Simulation summary

MACE-MPA-0 (machine-learned potential) gives hexagonal Ba2Ag2SnAs [P-6m2, hexagonal] a formation energy of -0.62 eV per atom.

r2SCAN+rVV10 gives rhombohedral KPdSb2 [R3m, rhombohedral] a formation energy of -0.45 eV per atom.

DFT (r2SCAN) gives tetragonal Zr2NiSi4SbTe [P4/nmm, tetragonal] a formation energy of -0.64 eV per atom.

r2SCAN+rVV10 predicts that PbFCl-type CaBrF [P4/nmm, tetragonal] has a formation energy of -3.34 eV per atom.

DFT (r2SCAN) gives rhombohedral BiMgCdInO6 [R3, rhombohedral] a formation energy of -1.65 eV per atom.

BLYP predicts that tetragonal CoNiAg4 [P4/mmm, tetragonal] (remark: doubtful: it includes the strain energy of another functional's geometry) has a formation energy of 0.30 eV per atom.

MS0 gives rhombohedral Mo2SSe2Te [R3m, rhombohedral] (remark: doubtful: it includes the strain energy of another functional's geometry) a formation energy of -0.56 eV per atom.

DFT (r2SCAN) gives tetragonal VNi6In [P4/mmm, tetragonal] a formation energy of -0.16 eV per atom.

DFT (r2SCAN) predicts that In6AlAs6Bi [R3m] has a formation energy of -0.33 eV per atom.

DFT (r2SCAN) predicts that tetragonal Nb3Co2Au3 [P4mm, tetragonal] has a formation energy of -0.10 eV per atom.

DFT (r2SCAN) predicts that monoclinic Cs2Gd4Cu4S9 [C2/m, monoclinic] has a formation energy of -1.61 eV per atom.

r2SCAN+SOC gives orthorhombic TaZrV2N4 [Pmm2, orthorhombic] a formation energy of -1.31 eV per atom.

DFT (r2SCAN) gives BaCaPd2O5 [P4/nbm] a formation energy of -1.68 eV per atom.

DFT (r2SCAN) gives tetragonal TaPd [P4/nmm, tetragonal] a formation energy of -0.38 eV per atom.

DFT (r2SCAN) predicts that monoclinic Sr2Ca2Au [C2/m, monoclinic] has a formation energy of -0.32 eV per atom.

DFT (r2SCAN) gives orthorhombic PtGeS [Pca2_1, orthorhombic] a formation energy of -0.68 eV per atom.

DFT (r2SCAN) gives TbAgO2 [R-3m] a formation energy of -2.48 eV per atom.

r2SCAN+rVV10 gives RbAuUSe3 [Cmcm] a formation energy of -1.24 eV per atom.

DFT (r2SCAN) predicts that orthorhombic Pd3Cu13 [Amm2, orthorhombic] has a formation energy of -0.06 eV per atom.

r2SCAN+rVV10 predicts that monoclinic EuCl3·6H2O [P2/c, monoclinic] has a formation energy of -1.33 eV per atom. When it is measured, the formation enthalpy is -2785 kJ/mol for EuCl3(H2O)6 (298 K).

DFT (r2SCAN) gives monoclinic Mg2IrSi2 [C2/m, monoclinic] a formation energy of -0.49 eV per atom.

HSE06+D3 gives CdZnCl4 [P-42m] a formation energy of -1.28 eV per atom.

DFT (r2SCAN) gives monoclinic Na2Ti4O9 [C2/m, monoclinic] a formation energy of -3.06 eV per atom.

HSEsol predicts that claudetite I (As2O3) has a formation energy of -1.25 eV per atom. In the lab, As2O3 (P21/c) shows a formation enthalpy of -313 kcal/mol for As4O6 (monoclinic, 298 K).

DFT (LDA) predicts that C2BiO3 [C2/m] (remark: doubtful: it includes the strain energy of another functional's geometry) has a formation energy of -1.03 eV per atom.

r2SCAN+U predicts that MoO3 [Pnma] has a formation energy of -1.86 eV per atom. In experiments on MoO3 (orthorhombic, Pnma), the formation enthalpy is -745 kJ/mol (298 K).

r2SCAN+rVV10 gives orthorhombic In4TeSe2 [Pnnm, orthorhombic] a formation energy of -0.48 eV per atom.

vdW-DF-cx gives TiAu2 [I4/mmm] a formation energy of -0.48 eV per atom.

DFT (r2SCAN) predicts that TiNbFe4 [P-3m1] has a formation energy of -0.11 eV per atom.

DFT (r2SCAN) predicts that tetragonal HfPt4Zn2Ga [P4/mmm, tetragonal] has a formation energy of -0.76 eV per atom.

PET-OMat-S (machine-learned potential) predicts that Hf3TiS8 [R-3m] (remark: doubtful: it includes the strain energy of another functional's geometry) has a formation energy of -1.49 eV per atom.

DFT (r2SCAN) gives trigonal Ge3Sn4 [P-3m1, trigonal] a formation energy of 0.26 eV per atom.